Simulation summary

Within r2SCAN, Ti₅Sn₃O [#193] is found to have a volume of 16.6 Å³ per atom.